Simulation summary

CaMg4Rh2 [P42/mnm] / r2SCAN / cell volume V (14 atoms) 281.1 Å³
SnSiO₄ [P6₃mc] / r2SCAN / conventional cell volume 266.4 Å³ / number of formula units Z 2
AlPtLa [C2/m] / PBEsol / conventional cell volume (Z = 4) 270.9 Å³ / volume per atom 22.58 Å³
Sn₃FeCo₂ [Cmmm] / r2SCAN (remark: not the ground state; doubtful: it relaxed to a cell whose proportions differ from the given one's by over 8%) / unit cell volume 209.6 Å³ / number of atoms in the cell 12
SrCa3La2Bi2O12 [P1] / r²SCANh / cell volume (20 atoms) 290.8 Å³
BiCoTe [Pmn2₁] / HSEsol / volume of the conventional unit cell 127.5 Å³ / number of formula units Z 2
SrFeO2Cl [Pnna] / r2SCAN / unit-cell volume 335.2 Å³ / number of formula units Z 4 / volume per atom 16.76 Å³
ilmenite-type SnCaO₃ / rigid-ion Morse (force field) / unit cell volume (hexagonal axes, 30 atoms) 401.2 Å³
Ag₂KPSe₃S [Cm] / r²SCAN+rVV10 / volume of the unit cell (Z = 2) 392.8 Å³ / volume per atom 24.55 Å³
Re₅Si₃ [I4/mcm] / r2SCAN / cell volume V 432.3 Å³ / number of atoms in the cell 32
WP2 [C2/m] / BEEF-vdW / volume of the unit cell 178.0 Å³ / number of atoms in the cell 12
Ge5Si3 [P-43m] / PBEsol / cell volume 172.9 Å³ / number of atoms in the cell 8 / volume per atom 21.61 Å³
SrPtIr2O6 [C2/m] / r2SCAN / unit cell volume 285.4 Å³ / number of atoms in the cell 20 / volume per atom 14.27 Å³
Zr₄SSeTe₆ [Pm] / rev-vdW-DF2 / cell volume (12 atoms) 336.7 Å³
CSi₃ [R-3m] / LDA / volume of the conventional unit cell (hexagonal axes, 12 atoms) 177.9 Å³
B₃Al₂As₄Sb [R3m] / r²SCAN+SOC / cell volume V (hexagonal axes) 546.2 Å³ / number of formula units Z 3
HfZr3N [Cm] / r2SCAN / volume of the conventional unit cell (20 atoms) 387.0 Å³
AlN [F-43m] / r²SCAN+D3(BJ) / unit cell volume (Z = 4) 83.07 Å³
LiCsBrCl [P4/nmm] / r²SCAN+rVV10 / volume of the unit cell 237.5 Å³ / number of formula units Z 2
Ta₂ZrSi₆ [C222] / MACE-MPA-0 (machine-learned potential) / unit-cell volume (18 atoms) 270.2 Å³
La3Rh2NiSn3 [P-62m] / PBEsol / unit cell volume (Z = 1) 196.9 Å³
Nb₂LiNaO₆ [R32] / PBE / conventional cell volume (hexagonal axes, 30 atoms) 347.1 Å³ / volume per atom 11.57 Å³
Co3Si [P63/mmc] / GFN1-xTB (tight binding) / cell volume V (8 atoms) 83.95 Å³
GaSc₂BN₄ [Imm2] / PBEsol / cell volume 323.6 Å³ / number of atoms in the cell 32 / volume per atom 10.11 Å³